We ran DFT (PBEsol) on BeCd4SeTe4 (space group R3m, #160) and found that its E_f is -0.36 eV/atom.

When CuCo5Pt2 (space group Cmmm, #65) is calculated with hybrid DFT (HSE06) (remark: doubtful: it includes the strain energy of another functional's geometry), the E_f is -0.21 eV/atom.

We ran DFT (r2SCAN) on Pr2PdZn16 (space group R3m) and found that its E_f is -0.34 eV/atom.

We ran DFT (LDA) on AuSbSe2 (space group R-3m, #166) (remark: doubtful: it includes the strain energy of another functional's geometry) and found that its E_f is -0.07 eV/atom.